Simulation summary

Calculations on LaPtZn in P-6m2 with DFT (LDA) yield a unit cell volume of 63.38 Å³, a number of atoms in the cell of 3 and a volume per atom of 21.13 Å³.

Calculations on InSe in P63mc with PET-MAD-S 1.6 (machine-learned potential) yield a cell volume V of 123.5 Å³, a number of atoms in the cell of 4 and a volume per atom of 30.87 Å³.

Calculations on cotunnite-type SrH2 with optB86b-vdW yield a volume of the unit cell of 175.1 Å³, a number of atoms in the cell of 12 and a volume per atom of 14.59 Å³.

Calculations on S in P42/mnm with SCAN+rVV10 yield a volume of the conventional unit cell (4 atoms) of 91.65 Å³ and a volume per atom of 22.91 Å³.

Calculations on Sc5PS4 in Immm with DFT (r2SCAN) yield a unit-cell volume of 358.0 Å³ and a number of atoms in the cell of 20.

Calculations on BaBiO2I in C2/m with r2SCAN+rVV10 yield a volume of the unit cell (20 atoms) of 496.2 Å³.

Calculations on MnCoB2 in P21/m with DFT-PBEsol yield a unit cell volume (Z = 2) of 62.88 Å³.

Calculations on NaYbS2 in R-3m with LAK yield a conventional cell volume (hexagonal axes, 12 atoms) of 263.8 Å³.

Calculations on Nd5AlTe4 in I4/m with r2SCAN+rVV10 yield a unit-cell volume of 631.0 Å³ and a number of formula units Z of 2.

With DFT-PBEsol, we obtain for Rh2Ni in P-3m1 a unit-cell volume (6 atoms) of 75.80 Å³ and a volume per atom of 12.63 Å³.

With PET-OMat-S (machine-learned potential), we obtain for GaAlBi2 in R3m a unit cell volume (hexagonal axes) of 405.2 Å³ and a number of formula units Z of 3.

With DFT (LDA), we obtain for SnGeO2 in Cm a volume of the unit cell (16 atoms) of 241.3 Å³ and a volume per atom of 15.08 Å³.

Calculations on Ni5Pb in Cmmm with DFT (r2SCAN) yield a cell volume (12 atoms) of 149.3 Å³.

Calculations on hexagonal diamond Si in P63/mmc with CHGNet 0.3.0 (machine-learned potential) yield a cell volume V of 81.29 Å³ and a number of atoms in the cell of 4.

With MACE-MPA-0 (machine-learned potential), we obtain for CdMgSn2O6 in R3 a volume of the unit cell (hexagonal axes) of 375.3 Å³ and a number of atoms in the cell of 30.

Calculations on Mg2Cu3Si in R-3m with r2SCAN-L yield a conventional cell volume (hexagonal axes) of 252.7 Å³ and a number of atoms in the cell of 18.

With DFT-PBEsol, we obtain for SrNi2Sb2 in I4/mmm a conventional cell volume (10 atoms) of 207.2 Å³ and a volume per atom of 20.72 Å³.

With DFT (r2SCAN), we obtain for KPt3Si in P4mm a cell volume (5 atoms) of 92.35 Å³.

With r2SCAN+rVV10, we obtain for MgHgS2 in Pmn21 a cell volume V (8 atoms) of 191.5 Å³ and a volume per atom of 23.94 Å³.

Calculations on KYTh2O6 in P-3m1 with DFT (r2SCAN) yield a unit cell volume of 157.9 Å³ and a number of atoms in the cell of 10.

With DFT-PBEsol, we obtain for ordered ZnAs1.75P0.25 in P1 a unit cell volume (12 atoms) of 271.6 Å³ and a volume per atom of 22.64 Å³.

With SevenNet-l3i5 (machine-learned potential), we obtain for rutile VO2 in P42/mnm a unit cell volume of 61.86 Å³ and a number of atoms in the cell of 6.

Calculations on Na2SrZn in P4mm with DFT (r2SCAN) yield a unit-cell volume (4 atoms) of 133.7 Å³ and a volume per atom of 33.42 Å³.

With DFT (r2SCAN), we obtain for BaMgAu2Al2 in P-3m1 a volume of the unit cell (6 atoms) of 139.1 Å³ and a volume per atom of 23.18 Å³.